Calculations on IrGaS in Pmn21 with SOGGA yield a minimum optical phonon frequency ω_min at the Γ point (imaginary modes negative) of 95.47 1/cm.
Calculations on Bi2Si2O7 in C2/m (at 3 GPa) with GGA-PBEsol yield a minimum optical phonon frequency ω_min at the Γ point (imaginary modes negative) of 58.08 1/cm, an average electronic part of the relative permittivity of 4.321 and a zero-frequency electronic refractive index (directional average) of 2.079.
Calculations on wurtzite cadmium telluride in P6₃mc, #186 (biaxially strained by +1% in the (112̄0) plane) with Stillinger-Weber (force field) yield a minimum optical phonon frequency ω_min at the Γ point (imaginary modes negative) of 47.25 1/cm.
Calculations on MnIrCoGe in F4̄3m, #216 with PET-OMat-S (machine-learned potential) yield a minimum optical phonon frequency ω_min at the Γ point (imaginary modes negative) of 165.7 1/cm.
With HSE, we obtain for HfTa₂WO₁₀ in P4, #75 (at the lattice parameters of HfV₂WO₁₀) a minimum optical phonon frequency ω_min at the Γ point (imaginary modes negative) of 61.51 1/cm.
With GGA-PBEsol, we obtain for Li₂GeS₃ (lithium metathiogermanate) in Cc, #9 a minimum optical phonon frequency ω_min at the Γ point (imaginary modes negative) of 73.60 1/cm, an average electronic part of the relative permittivity of 4.880 and a zero-frequency electronic refractive index (directional average) of 2.209.
With HSE, we obtain for Sc₃SnTe₂ in Immm, #71 a minimum optical phonon frequency ω_min at the Γ point (imaginary modes negative) of 62.28 1/cm.
With GGA-PBEsol, we obtain for Au4CuIn in C2/m a minimum optical phonon frequency ω_min at the Γ point (imaginary modes negative) of 49.26 1/cm.